First-principles data

r2SCAN predicts that cubic Th₂Np₂N₇ in Fd-3m has a density of states effective mass for electrons of 6.4 m_e, a 300 K effective density of conduction-band states NC of 4.1e+20 cm^-3, an energy offset of the next same-spin conduction band of 0.03 eV, an energy offset to the CBM of the other spin channel of 0.03 eV, a hole mass of 3.2 m_e and a m*_DOS,h of 2.5 m_e.

r²SCAN+rVV10 gives orthorhombic ordered Cs₀.₂₅K₀.₅Li₀.₂₅Cl in Cmcm a density of states effective mass for electrons of 0.45 m_e, a 300 K effective density of conduction-band states NC of 7.6e+18 cm^-3, a splitting between the lowest and second-lowest conduction bands of 0.63 eV, a hole mass of 6.3 m_e, a m*_DOS,h of 9.8 m_e and an effective density of states in the valence band at 300 K of 7.7e+20 cm^-3.

r²SCAN+rVV10 gives Rb3Nd2HoTe6 in C2/m a density of states effective mass for electrons of 1.3 m_e, a 300 K effective density of conduction-band states NC of 3.9e+19 cm^-3, a splitting between the lowest and second-lowest conduction bands of 0.19 eV, a hole mass of 0.54 m_e, a m*_DOS,h of 1.0 m_e and an effective density of states in the valence band at 300 K of 2.7e+19 cm^-3.

r²SCAN+rVV10 gives tetragonal C₂₈H₃₂ClCuN₈S₄ in I-4 a density of states effective mass for electrons of 7.2 m_e, a 300 K effective density of conduction-band states NC of 4.8e+20 cm^-3, a splitting between the lowest and second-lowest conduction bands of 0.03 eV, a hole mass of 29 m_e, a m*_DOS,h of 8.6 m_e and an effective density of states in the valence band at 300 K of 6.4e+20 cm^-3.

r²SCAN+rVV10 gives triclinic PaICl₆ in P-1 a density of states effective mass for electrons of 11 m_e, a 300 K effective density of conduction-band states NC of 8.5e+20 cm^-3, a splitting between the lowest and second-lowest conduction bands of 0.07 eV, a hole mass of 4.8 m_e, a m*_DOS,h of 5.4 m_e and an effective density of states in the valence band at 300 K of 3.1e+20 cm^-3.

r²SCAN+rVV10 gives triclinic C₁₂H₃₀N₂O₁₄ in P-1 a density of states effective mass for electrons of 30 m_e, a 300 K effective density of conduction-band states NC of 4.1e+21 cm^-3, a splitting between the lowest and second-lowest conduction bands of 0.00 eV, a m*_DOS,h of 20 m_e, an effective density of states in the valence band at 300 K of 2.2e+21 cm^-3 and a ΔE(VB1–VB2) of 0.08 eV.

r²SCAN+rVV10 predicts that Cu4HfTe4 in I-42m has a density of states effective mass for electrons of 2.1 m_e, a 300 K effective density of conduction-band states NC of 7.6e+19 cm^-3, a splitting between the lowest and second-lowest conduction bands of 0.08 eV, a hole mass of 0.79 m_e, a m*_DOS,h of 1.7 m_e and an effective density of states in the valence band at 300 K of 5.6e+19 cm^-3.

r²SCAN+rVV10 predicts that rhombohedral ordered K₀.₅Li₀.₅GaBr₄ in R-3 has a density of states effective mass for electrons of 0.50 m_e, a 300 K effective density of conduction-band states NC of 8.7e+18 cm^-3, a splitting between the lowest and second-lowest conduction bands of 0.39 eV, a hole mass of 5.6 m_e, a m*_DOS,h of 15 m_e and an effective density of states in the valence band at 300 K of 1.4e+21 cm^-3.

r²SCAN+U gives triclinic Mn₃TeO₈ in P1 a density of states effective mass for electrons of 4.1 m_e, a 300 K effective density of conduction-band states NC of 2.1e+20 cm^-3, an energy offset of the next same-spin conduction band of 0.29 eV, a hole mass of 2.5 m_e, a m*_DOS,h of 3.9 m_e and an effective density of states in the valence band at 300 K of 2e+20 cm^-3.

r²SCAN+rVV10 gives triclinic C₁₀H₂₄ClGaN₂O₂ in P-1 a density of states effective mass for electrons of 1.8 m_e, a 300 K effective density of conduction-band states NC of 6.1e+19 cm^-3, a splitting between the lowest and second-lowest conduction bands of 0.07 eV, a hole mass of 6.3 m_e, a m*_DOS,h of 8.6 m_e and an effective density of states in the valence band at 300 K of 6.3e+20 cm^-3.

r²SCAN+rVV10 gives triclinic C₂₂H₂₈I₂N₄O₂PtS₂ in P-1 a density of states effective mass for electrons of 6.0 m_e, a 300 K effective density of conduction-band states NC of 3.7e+20 cm^-3, a splitting between the lowest and second-lowest conduction bands of 0.01 eV, a hole mass of 21 m_e, a m*_DOS,h of 12 m_e and an effective density of states in the valence band at 300 K of 1e+21 cm^-3.

r2SCAN gives rhombohedral Na₄Tb₃ScS₈ in R-3m a density of states effective mass for electrons of 0.76 m_e, a 300 K effective density of conduction-band states NC of 1.7e+19 cm^-3, a splitting between the lowest and second-lowest conduction bands of 0.06 eV, a hole mass of 0.93 m_e, a m*_DOS,h of 1.9 m_e and an effective density of states in the valence band at 300 K of 6.4e+19 cm^-3.